Calculated properties

We ran DFT (r2SCAN) on tetragonal AlHf4Si (space group I422, #97) and found that its convex hull distance ΔE_hull is 10 meV atom⁻¹, its atomisation energy per atom is 6.18 eV per atom, its DOS at E_F is 0.62 per eV per atom, its unenhanced Sommerfeld coefficient γ is 8.70 mJ/(mol K²), its mass density is 11 g/cm^3 and its SOC-corrected formation energy is -0.560 eV per atom.
We ran r²SCAN+U on orthorhombic AmMn2Sr3O8 (space group Amm2, #38) and found that its convex hull distance ΔE_hull is 26 meV atom⁻¹, its DOS at E_F is 0.16 per eV per atom, its unenhanced Sommerfeld coefficient γ is 5.2 mJ/(mol K²), its mass density is 6.77 g/cm^3 and its SOC-corrected formation energy is -2.801 eV per atom.